DFT results

With DFT (r2SCAN), we obtain for tetragonal Zn2K2RbF7 (I4/mmm, No. 139) (calculated at 300 K) a lattice thermal conductivity along the a axis of 2.4 W m-1 K-1, a lattice thermal conductivity along the b axis of 2.4 W m-1 K-1 and a lattice thermal conductivity κ_l in the c direction of 1.4 W m-1 K-1.
With r²SCAN, with faces that a learned potential relaxed and DFT didn't, we obtain for hexagonal Al3IrZr2 (P6_3/mmc, No. 194) a 5 nm particle formation energy from slabs optimized with a machine learning potential rather than DFT of -0.559 eV/atom.
With DFT (r2SCAN), we obtain for YAB (YAl3(BO3)4) (R32) (at 600 K) a percentage ratio of third-order to harmonic forces under classical thermal sampling of 16, a 100 × τ_4ph⁻¹/τ_total⁻¹ for heat-carrying modes of 14 and a percentage contribution of tunneling to thermal conductivity of 21.
Calculations on YCr2Al20 (Fd-3m) with DFT (r2SCAN) yield a modulus of elasticity in shear of 57.6 GPa, a Young's modulus E of 143 GPa, a Poisson's ratio σ of 0.24, a calculated density of 3.29 g cm⁻³, a bulk modulus under hydrostatic loading of 93.7 GPa and a universal anisotropy factor A_U of 0.00.
With DFT (r2SCAN), we obtain for tetragonal Zn8Sc (I4/mmm, No. 139) a density of states at the Fermi level of 0.31 per eV per atom.
Calculations on trigonal BaNaAsTe3 (P-3, No. 147) with r²SCAN+D3 yield an enthalpy of formation of -0.94 eV/atom.
Calculations on tetragonal GaNaTe2 (I4/mcm, No. 140) with r²SCAN+rVV10 yield an energy spacing of the two uppermost valence bands of 0.25 eV.
Calculations on rhombohedral Cu3IrZr4 (R-3m, No. 166) with DFT (r2SCAN) yield a zirconium 4d density of states at the Fermi energy per eV per zirconium atom of 1.21, an iridium 5d density of states at the Fermi energy per eV per iridium atom of 0.21 and a copper 3d density of states at the Fermi energy per eV per copper atom of 0.22.
With DFT (r2SCAN), we obtain for tetragonal Bi2IrSc4 (I4/mcm, No. 140) a net spin moment of 0.14 μB per atom.
Calculations on monoclinic Zn7Pd4La3 (C2/m, No. 12) with DFT (r2SCAN) (remark: metallic, and in good metals electrons carry most of the heat) yield a Pugh's ductility index (B/G) of 3.95, a longitudinal sound velocity of 3.84 km/s, a transverse sound velocity of 1.67 km/s, a mean acoustic wave velocity of 1.89 km/s, a T_D of 210 K and a minimum lattice thermal conductivity κ_min of 0.56 W m-1 K-1.
With DFT (r2SCAN), we obtain for triclinic FeGe4P4 (P1, No. 1) (remark: signs depend on the cell's orientation) a SHG tensor component d22 of -130 pm/V, a SHG tensor component d11 of -75.5 pm/V, a SHG tensor component d33 of -57.2 pm/V, a SHG tensor component d16 of -41.0 pm/V, a SHG tensor component d12 of -34.6 pm/V and a SHG tensor component d23 of -30.7 pm/V.
With hybrid DFT (HSE06), we obtain for triclinic KSbO5H4 (P-1, No. 2) a calculated minimum direct band gap of 5.30 eV, a calculated E_gap with SO coupling of 5.28 eV and a calculated SOC-corrected minimum direct gap of 5.31 eV.
With DFT (r2SCAN), we obtain for tetragonal Ga3Pt4PdCa2 (P-4m2, No. 115) an ω_p of 3.67 eV, a root mean square (RMS) electron velocity on the Fermi surface of 4.40 ×10⁵ m/s, a ρ·λ of 18.1 ×10⁻¹⁶ Ω m², a lowest Drude plasma frequency of 3.44 eV, a maximum plasma frequency of 3.78 eV and an electrical resistivity times electron mean free path (ρ·λ) for transport along the best axis of 17.7 ×10⁻¹⁶ Ω m².
With DFT (r2SCAN), we obtain for tetragonal SnAlZn (P4/nmm, No. 129) a Zn–Al nearest-neighbor distance of 2.67 angstrom and a Zn–Sn nearest-neighbor distance of 2.78 angstrom.
With DFT (PBEsol), we obtain for tetragonal Zr4CN3 (I4/mmm, No. 139) an intrinsic resistivity at 300 K of 13.3 μΩ·cm.
Calculations on rhombohedral MnMg3I8 (R-3m, No. 166) with r²SCAN+U+rVV10 yield an ab-plane hole mass of 1.2 m_e and a m_h* (∥ c) of 1.7 m_e.
Calculations on orthorhombic CrPdRb2S4 (Fddd, No. 70) with r²SCAN+rVV10 yield a Cr quadrupolar coupling magnitude of 10.6 MHz, a max. NQR freq. (Cr) of 5.39 MHz, a principal component of the electric field gradient at the sulfur site of -5.54 ×10²¹ V/m², a η of the EFG at S of 0.54, a S quadrupolar coupling magnitude of 9.30 MHz and a max. NQR freq. (S) of 4.87 MHz.
With DFT (r2SCAN), we obtain for EuNbO4 (C2/c) a net spin moment of 1.00 μB per atom.
With DFT (r2SCAN), we obtain for the random-alloy phase of Ni0.267V0.733B (Cmcm, No. 63) a V/N of 8.8 Å3/atom.
Calculations on orthorhombic GeSe2 (Fdd2, No. 43) with r²SCAN + spin-orbit coupling (remark: The holes are so heavy that they may hop rather than move in bands, which the calculation assumes) yield a relaxation-time-normalized electrical conductivity of the undoped crystal parallel to the a axis at 900 K of 0.00019 ×10¹⁸ per Ω m s, an undoped electrical conductivity over relaxation time along the b axis at 900 K of 0.00013 ×10¹⁸ per Ω m s and a conductivity-to-relaxation-time ratio (undoped, c direction, 900 K) of 0.00011 ×10¹⁸ per Ω m s.
Calculations on tetragonal BeAg2GeTe4 (I-4, No. 82) with r²SCAN+rVV10 yield an enthalpy of formation of -0.16 eV/atom.
With DFT (r2SCAN), we obtain for hexagonal Sc5C2 (P6_3/mmc, No. 194) (remark: the magnetic order is undecided) a largest atomic magnetic moment of 0.42 μB, a spontaneous magnetization of 0.06 T, a magnitude of the spin polarisation P at the Fermi energy of 12 % and a min(E_non-FM) − E_FM of 0.0 meV per magnetic atom.
With hybrid DFT (HSE06), we obtain for an O self-interstitial in melt-quenched amorphous Nb2O5 (mean value for the sites sampled) (remark: this method failed its lab check; a learned potential made the glass) a (+/0) CTL above the VBM of 1.71 eV, a (+/0) CTL below the CBM of 2.60 eV, a (0/-) CTL above the VBM of 2.65 eV, a (0/-) CTL below the CBM of 1.66 eV, a (-/2-) CTL above the VBM of 1.39 eV and a (-/2-) CTL below the CBM of 2.92 eV.
With r²SCAN+rVV10 with HSE06 band edges, we obtain for substitutional N on the Te site in monoclinic Ba2GeTe2Se2 (P2_1/m, No. 11) (2e site at (0.61, 0.25, 0.91), most favorable growth conditions for the defect) a formation energy E_f of the defect with charge +1 for a Fermi level at the top of the valence band of 2.81 eV and a formation energy E_f of the defect with charge -1 for a Fermi level at the top of the valence band of 4.28 eV.